First-principles data

Compound & Space group & Case & Method & Remark & Surface energy [J/m2] \\
\hline
Pd$_9$TiV$_2$ & No. 164 & (20$\bar{2}$1) face & r2SCAN & - & 1.66 \\
MoSiZr & No. 62 & (001) face, 16.3 Å thin film & PBEsol & - & 2.62 \\
Pb$_5$S$_7$Sn$_2$ & No. 2 & (001) face, 9.2 Å thin film & PBEsol & - & 0.29 \\
ordered Mg$_{0.5}$Zn$_{0.5}$Te$_{0.5}$Se$_{0.5}$ & No. 29 & (110) face & r2SCAN & - & 0.37 \\
Cd3ZnS4 & P-43m & (110) surface & r2SCAN & - & 0.48 \\
InLu$_3$ & No. 194 & (30$\bar{3}$1) face & r2SCAN & - & 1.13 \\
Ba$_2$PdPt & No. 11 & (100) face, 11.4 Å thin film & TM & doubtful: it includes the strain energy of another functional's geometry & 0.71 \\
Al$_5$SnSr$_5$ & No. 187 & (10$\bar{1}$1) face & r2SCAN & - & 0.77 \\
X2-Sc2SiO5 & C2/c & (110) surface & r2SCAN+rVV10 & - & 1.32 \\
Be$_3$Mn$_{12}$Nb$_8$Zn & No. 10 & (11$\bar{1}$) face, NM calculation & PBEsol & - & 3.24 \\
CLu$_5$Si$_3$ & No. 193 & (10$\bar{1}$1) face & r2SCAN & - & 1.36 \\
Fe$_4$GaMn & No. 2 & (12$\bar{2}$) face & r2SCAN & - & 2.04 \\
AgAu$_8$ & No. 139 & (110) face, 6.1 Å thin film & PET-OMat-S (machine-learned potential) & - & 0.82 \\
CaZn$_2$ & No. 74 & (121) face & r2SCAN & - & 0.89 \\
Ba$_2$C$_3$MgO$_9$ & No. 159 & (10$\bar{1}$2) face & r2SCAN & perhaps lowered by a distortion & 0.62 \\
Hf$_2$N$_3$Y & No. 164 & (10$\bar{1}$2) face, Hf2N3Y termination above Hf2N3Y & r2SCAN & - & 1.54 \\
CuFeO3 & R-3 & (01-15) surface & r2SCAN+U & - & 1.35 \\
Pt$_3$W & No. 8 & (20$\bar{1}$) face & r2SCAN & - & 2.51 \\
Mo$_3$Ta & No. 129 & (001) face, 12.7 Å thin film & PBEsol & - & 4.08 \\
Ni7Ir3 & C2/m & (310) surface & r2SCAN & - & 2.39 \\
Pb$_2$Pd$_3$Sb & No. 194 & (10$\bar{1}$3) face & r2SCAN+rVV10 & - & 0.87 \\
Cd$_2$IP$_3$ & No. 15 & (010) face, 9.3 Å thin film & r2SCAN+D3(BJ)+SOC & doubtful: it includes the strain energy of another functional's geometry & 0.93 \\
Sc$_6$SnZn$_5$ & No. 65 & (010) face, 7.1 Å thin film & PET-MAD-S 1.6 (machine-learned potential) & - & 1.55 \\
Fe$_3$Si$_2$Tm & No. 191 & (10$\bar{1}$1) face & r2SCAN & - & 2.19 \\
MnSb$_3$Ti$_5$ & No. 193 & (0001) face & r2SCAN & - & 1.19 \\
ordered Ti$_2$In$_{0.5}$Al$_{0.5}$N & No. 59 & (010) face & r2SCAN & - & 2.09 \\
Ca$_3$HfN$_6$Zr$_2$ & No. 12 & (100) face, N termination above CaZr, N, N and CaHf & r2SCAN & - & 1.06 \\
Bi24V2O41 & P222 & (100) surface & r2SCAN & - & 0.67 \\
AlCd$_2$LiTe$_4$ & No. 82 & (102) face & r2SCAN & - & 0.33 \\
As$_2$Cd & No. 98 & (211) face & r2SCAN & may be polar & 0.63 \\
Cd$_2$GaLiMg$_4$ & No. 140 & (110) face & r2SCAN & - & 0.69 \\
IrPtSn$_4$ & No. 123 & (101) face, 11.1 Å thin film & SCAN+rVV10 & doubtful: it includes the strain energy of another functional's geometry & 0.90 \\